{"compound": "Zr6RuRh5", "space_group": "No. 65", "method": "r2SCAN", "ρλ along the worst axis [×10⁻¹⁶ Ω m²]": 9.99}
{"compound": "Ru9Ir", "space_group": "No. 187", "method": "WC", "remark": "doubtful: it includes the strain energy of another functional's geometry", "E_form [eV atom⁻¹]": -0.01}
{"compound": "Zn3Ga3Al", "space_group": "R-3", "method": "r2SCAN", "magnitude of e²qQ/h at the Ga site [MHz]": 4.38, "highest pure quadrupole resonance frequency of gallium [MHz]": 2.43, "EFG tensor eigenvalue V_zz for Al [×10²¹ V/m²]": 0.01}
{"compound": "Ca2CoWO6", "space_group": "No. 146", "method": "HSE06", "computed band gap [eV]": 3.35}
{"compound": "NbCrN", "space_group": "P4/nmm", "system": "Al substituting for Cr, 1 in 8", "method": "HSE06", "electronic DOS in a window of about ±0.4 eV centered on the Fermi energy [states/eV per atom]": 0.265}
{"compound": "non-crystalline (Al2O3)0.205(GeO2)0.373(SiO2)0.361(SrO)0.06", "method": "r2SCAN+rVV10", "remark": "a learned potential made the glass; this method failed its lab check; its conductivities tend to be low", "Allen–Feldman thermal conductivity κ_AF at T = 600 K [W/m-K]": 0.904}
{"compound": "ordered Zr0.5Ti0.5CoSb", "space_group": "No. 6", "method": "r2SCAN shifted to the HSE06 gap", "refractive index extrapolated to infinite wavelength": 4.14, "optical dielectric constant": 17.1, "n(589 nm)": 6.23, "long-wavelength Δn": 0.010, "birefringence at 589 nm": 0.117, "direct absorption onset at α = 1 μm⁻¹ [eV]": 2.01}
{"compound": "LuCuAs2", "space_group": "No. 129", "method": "r2SCAN", "reflectance (λ = 450 nm) [%]": 37, "reflectance (λ = 550 nm) [%]": 46, "reflectance (λ = 633 nm) [%]": 50, "reflectance (λ = 650 nm) [%]": 50}
{"compound": "V5Cr6Mn", "space_group": "Cmmm", "method": "r2SCAN", "electronic density of states at the Fermi level N(E_F) [per eV per atom]": 0.69}
{"compound": "HfTi2Al(100) slab", "space_group": "No. 139", "method": "r2SCAN", "work function φ [eV]": 3.98}
{"compound": "La3Ag3Ga", "space_group": "No. 12", "method": "r2SCAN", "ρλ along the worst axis [×10⁻¹⁶ Ω m²]": 38.4, "current spin polarisation P [%]": -3}
{"compound": "CaLa2GaN", "space_group": "No. 123", "method": "r2SCAN+rVV10", "n(La 5d) per atom summed over filled states": 1.9, "La 5d-band center vs. E_F (occupied states) [eV]": -1.72, "n(La 4f) per atom summed over filled states": 0.2, "La 4f-band center vs. E_F (occupied states) [eV]": -1.77, "n(Ga 4s) per atom summed over filled states": 1.3, "Ga 4s-band center vs. E_F (occupied states) [eV]": -5.36}
{"compound": "La3Mg2Ni4", "space_group": "C2/m", "method": "r2SCAN", "absorption cross section per unit volume of a small sphere in water from 400 to 700 nm [μm²/μm³]": 16, "absorption cross section per unit volume of a small sphere in water from 700 to 1350 nm [μm²/μm³]": 4.7}
{"compound": "Rb2I3BrF2", "space_group": "Cmcm", "system": "Amm2 order with 50% unlike pairs", "method": "HSE06", "computed band gap [eV]": 2.32}
{"compound": "NiAsO3", "space_group": "No. 162", "method": "r2SCAN+U", "max. atomic moment [μB]": 1.70, "saturation magnetization [T]": 0.00, "energetic preference for ferromagnetism over the lowest-lying alternative ordering [meV per magnetic atom]": -11}
{"compound": "Li4PdHfO6", "space_group": "No. 5", "method": "r2SCAN", "E above hull [meV atom⁻¹]": 23, "E_coh [eV atom⁻¹]": 5.02, "D_calc [g/cm^3]": 5.95, "heat of formation with spin-orbit effects included [eV atom⁻¹]": -2.203}
{"compound": "C10H10Cl2CuN2", "space_group": "No. 14", "method": "r2SCAN+rVV10", "E_form [eV atom⁻¹]": -0.13}
{"compound": "Ti2GaN(0001) (P63/mmc)/CaS(100) (Fm-3m)", "method": "r2SCAN+rVV10 with HSE06 band edges", "remark": "this method failed a lab check: a barrier's change between two metals on one substrate", "electron Schottky barrier [eV]": 0.116, "hole Schottky barrier [eV]": 3.28}
{"compound": "SmOF", "space_group": "No. 62", "measured": "SmOF (phase not stated): refractive index = 1.82 (at 589 nm)", "method": "r2SCAN shifted to the HSE06 gap", "index of refraction along a at a wavelength of 589 nm": 1.87, "real part of the refractive index for E ∥ b at 589 nm": 1.87, "refractive index along the c axis at 589 nm": 1.88}
{"compound": "V2NbMoS8", "space_group": "Imm2", "system": "Ti substituting for V, 1 in 4", "method": "PBEsol+DMFT", "largest screened d-shell local moment in the paramagnetic phase [μB]": 0.690, "instantaneous d-shell moment (maximum over sites) [μB]": 1.853}
{"compound": "Ca2CdBi2", "space_group": "No. 36", "system": "Zn_Cd, 1 of 6 replaced", "method": "r2SCAN+SOC", "remark": "doubtful: it includes the strain energy of another functional's geometry", "ΔE_sub [eV]": 0.15}
{"compound": "Sc6PuO12", "space_group": "No. 148", "method": "r2SCAN", "first-neighbor distance r(Pu–O) [Å]": 2.05, "first-neighbor distance r(Sc–O) [Å]": 2.06}
{"compound": "MgLa2Cu3Zn4", "space_group": "No. 115", "system": "Cu_Mg^0, 40-atom host supercell", "method": "r2SCAN", "electronic DOS in a window of about ±0.4 eV centered on the Fermi energy [states/eV per atom]": 0.674}
{"compound": "TaCoSi", "space_group": "No. 62", "system": "hole carriers", "method": "r2SCAN+SOC", "remark": "The undoped crystal's own electrons and holes change the coefficient by 10 μV/K or more up to 10²¹ per cm³ at 300 K, up to 10²¹ at 600 K and up to 10²¹ at 900 K, and the second set's often at heavier doping and lower temperature too. Those values, of which some even have their sign reversed, hang on the overlap, and on giving electrons and holes the same relaxation time. HSE06 gives these bands no gap", "maximum PF/τ at 300 K [×10¹⁰ W/(m K² s)]": 0.96, "maximum PF/τ at 600 K [×10¹⁰ W/(m K² s)]": 0.64, "maximum PF/τ at 900 K [×10¹⁰ W/(m K² s)]": 0.21}